First-principles data

formula	symmetry	theory	cell volume V (10 atoms) [Å³]
AuCu4	#87	PET-OMat-S (machine-learned potential)	131.0